Ca2SnSe3 (P-3m1, no. 164) by r²SCAN+rVV10 and r²SCAN => averaged LO-phonon energy E_LO 22 meV
Zn2SeS (P3m1, no. 156) by r2SCAN => averaged LO-phonon energy E_LO 36 meV
Ho2ZnS4 (Pnma, no. 62) by r2SCAN => averaged LO-phonon energy E_LO 36 meV
ZnGaPS (R3m, no. 160) by r2SCAN => averaged LO-phonon energy E_LO 43 meV
Ba3Sr3Bi2N2 (P6_3/mmc, no. 194) by r²SCAN+rVV10 and r²SCAN => averaged LO-phonon energy E_LO 26 meV
Na4SnSe4 (P-42_1c, no. 114) by r²SCAN+rVV10 and r²SCAN => averaged LO-phonon energy E_LO 24 meV
AgScTe2 (P-3m1, no. 164) by r²SCAN+rVV10 and r²SCAN => averaged LO-phonon energy E_LO 22 meV
GaAlN2 (P3m1, no. 156) by r2SCAN => averaged LO-phonon energy E_LO 101 meV
lead sesquioxide (R-3, no. 148) by r2SCAN => averaged LO-phonon energy E_LO 52 meV
cesium peroxide (Immm, no. 71) by r²SCAN+rVV10 and r²SCAN => averaged LO-phonon energy E_LO 33 meV
YMgScSe4 (Imma, no. 74) by r²SCAN+rVV10 and r²SCAN => averaged LO-phonon energy E_LO 34 meV
BiScS3 (P2_1/m, no. 11) by r²SCAN+rVV10 and r²SCAN => averaged LO-phonon energy E_LO 32 meV
Ba3ThSe7 (Imm2, no. 44) by r²SCAN+rVV10 and r²SCAN => averaged LO-phonon energy E_LO 21 meV
Sr5N2Se2 (C2/m) by r²SCAN+rVV10 and r²SCAN => averaged LO-phonon energy E_LO 34 meV
Sr3B2N4 (Pm-3m) by r2SCAN => averaged LO-phonon energy E_LO 45 meV
KAuSe (Cmcm, no. 63) by r²SCAN+rVV10 and r²SCAN => averaged LO-phonon energy E_LO 16 meV
PrHo3S6 (P2_1/m, no. 11) by r2SCAN => averaged LO-phonon energy E_LO 37 meV
In2GeS4 (Pnma) by r2SCAN => averaged LO-phonon energy E_LO 34 meV